Within r2SCAN meta-GGA, tetragonal Fe4CoRh3 [P4/mmm] is found to have an energy above hull of 10 meV/atom, a cohesive energy of 5.19 eV/atom, a states at Fermi level of 0.78 per eV per atom, an unenhanced Sommerfeld coefficient of 14.64 mJ/(mol K²) and a density of 9.50 g/cm³.
orthorhombic IrCo5Pt2 [Amm2] was studied in PBEsol+DMFT, where its electronic heat capacity coefficient γ equals 135.52 mJ/(mol K²).
monoclinic Fr5IrO6 [C2/m] was studied in r2SCAN meta-GGA, where its energy above hull equals 14 meV/atom, its states at Fermi level equals 0.44 per eV per atom, its unenhanced Sommerfeld coefficient equals 12.5 mJ/(mol K²), its density equals 8.27 g/cm³ and its formation energy with spin-orbit coupling equals -1.215 eV/atom.
Within PBEsol+DMFT, tetragonal TiAu2Cu(110) surface [P4/mmm] (slab thickness = 4.2 Å) is found to have an electronic heat capacity coefficient γ of 23.844 mJ/(mol K²).
Within r2SCAN meta-GGA, orthorhombic FeCo6Ga5 [Cmmm] is found to have an isochoric heat capacity (50 K) of 47 J/(mol K), an isochoric heat capacity (100 K) of 160 J/(mol K), an isochoric heat capacity (200 K) of 251 J/(mol K), an isochoric heat capacity (298 K) of 276 J/(mol K), an isochoric heat capacity (600 K) of 293 J/(mol K) and an isochoric heat capacity (1000 K) of 298 J/(mol K).
Within r2SCAN meta-GGA, orthorhombic Ba4In6O13 [Iba2] is found to have an isochoric heat capacity (50 K) of 122 J/(mol K), an isochoric heat capacity (100 K) of 269 J/(mol K), an isochoric heat capacity (200 K) of 419 J/(mol K), an isochoric heat capacity (298 K) of 485 J/(mol K), an isochoric heat capacity (600 K) of 547 J/(mol K) and an isochoric heat capacity (1000 K) of 564 J/(mol K).
cubic PdAl2 [Fm-3m] was studied in r2SCAN meta-GGA, where its lowest optical phonon at the zone centre (negative if imaginary) equals 242.6 cm⁻¹, its mean linear thermal expansion coefficient at 300 K equals 9.525 10⁻⁶/K, its mean Grüneisen parameter at 300 K equals 1.555, its heat capacity at constant pressure at 300 K equals 69.96 J/(mol K) and its entropy at 298.15 K equals 85.59 J/(mol K).
V4C3 [Cmmm] was studied in r2SCAN meta-GGA, where its energy above hull equals 64 meV/atom, its cohesive energy equals 6.51 eV/atom, its states at Fermi level equals 0.61 per eV per atom, its unenhanced Sommerfeld coefficient equals 10.01 mJ/(mol K²) and its density equals 5.77 g/cm³.